Computed values

AgHgPO4 (Pc, monoclinic); SevenNet-l3i5+D3(BJ) (machine-learned potential) (remark: doubtful: it relaxed to a cell whose proportions differ from the given one's by over 8%); cell volume V 211.1 Å³; number of atoms in the cell 14
CsCl-type NiTi; DFT (r2SCAN); unit cell volume 26.76 Å³; number of atoms in the cell 2
low-temperature chromium(III) iodide; r2SCAN+rVV10; conventional cell volume (hexagonal axes, Z = 6) 818.4 Å³; volume per atom 34.10 Å³
LuHgSeI (Cmcm); r2SCAN+D4; conventional cell volume (32 atoms) 1112 Å³
GeF2 (germanium(II) fluoride) (P2_12_12_1, orthorhombic); rev-vdW-DF2; conventional cell volume (12 atoms) 194.6 Å³
Pd2AuCu3 (P4/mmm, tetragonal); DFT (PBEsol); cell volume V (6 atoms) 80.09 Å³; volume per atom 13.35 Å³
Y2CuGe4O12 (P-1); hybrid DFT (HSE06); conventional cell volume (Z = 1) 252.9 Å³
Te2AsPCl2 (Pm); PBEsol+D3; unit-cell volume 149.9 Å³; number of atoms in the cell 6; volume per atom 24.98 Å³
GaAl2BSb4 (R3m, rhombohedral); HSE12; cell volume (hexagonal axes) 628.9 Å³; number of atoms in the cell 24
GaAl3Sb3As (Pm, monoclinic); DFT (PBEsol); volume of the conventional unit cell (8 atoms) 220.3 Å³
Cd4S2SeTe (P3m1); Stillinger-Weber (force field); volume of the unit cell 220.9 Å³; number of atoms in the cell 8
Ga4AsPSb2 (I-4, tetragonal); DFT (PBEsol); unit cell volume 394.4 Å³; number of formula units Z 2
LaSnSbS6 (P312, trigonal); MACE-MPA-0 (machine-learned potential); volume of the unit cell 229.5 Å³; number of formula units Z 1
Y2IrPd3 (R-3m, rhombohedral); DFT (PBEsol); unit cell volume (hexagonal axes, Z = 3) 322.7 Å³; volume per atom 17.93 Å³
SnSi3O8 (P3, trigonal); hybrid DFT (HSE06); unit cell volume (12 atoms) 212.0 Å³
BeCd4STe4 (Imm2, orthorhombic); DFT (r2SCAN); volume of the unit cell (Z = 2) 604.4 Å³; volume per atom 30.22 Å³